DFT results

As₂K₂Ni (Cmcm, #63) by derived from perturbation theory for the dielectric response (r2SCAN) → maximum principal refractive index n_max 3.26, mean Born effective charge Z* of nickel -0.23 e
rock-salt rubidium hydride by DFT (PBE) → effective mass of electrons 0.49 m_e
L11 PtAg (R-3m) by r2SCAN meta-GGA → calculated energy gap 0.00 eV
As₂O₃ (arsenic(III) oxide) (P-3m1, #164) by DFT (PBE) → E_f -0.60 eV/atom [experiment: As2O3 (phase not stated): formation enthalpy = -1.362 eV/atom (298 K)]